Simulation summary

With mBEEF, we obtain for Se3 V2 [R-3c, no. 167] a unit cell volume (hexagonal axes) of 551.6 Å³ and a number of formula units Z of 6.

With DFT (r2SCAN), we obtain for Cu1 Fe2 Nb6 Ni1 [Fmm2, no. 42] a conventional cell volume of 630.6 Å³ and a number of formula units Z of 4.

Calculations on Au5 Lu1 Y2 [Amm2, no. 38] with optB88-vdW (remark: doubtful) yield a volume of the unit cell of 350.4 Å³ and a number of atoms in the cell of 16.

With DFT (r2SCAN), we obtain for Cr3 N1 Pd1 [Pm-3m, no. 221] a unit cell volume of 55.12 Å³ and a number of atoms in the cell of 5.

Calculations on C15 CaPd<sub>2</sub> [Fd-3m, no. 227] with DFT-PBEsol yield a unit cell volume of 440.7 Å³ and a number of formula units Z of 8.

Calculations on B4P2AsSb [P-4m2] with DFT-PBEsol yield a unit-cell volume (8 atoms) of 108.0 Å³.

Calculations on Ag2 Cd1 Pb1 [Fm-3m, no. 225] with DFT (r2SCAN) yield a unit cell volume of 343.9 Å³ and a number of atoms in the cell of 16.

Calculations on B1 Cu5 La12 S16 Se12 Si3 [P1, no. 1] with rev-vdW-DF2 yield a cell volume V of 1127 Å³, a number of formula units Z of 1 and a volume per atom of 22.99 Å³.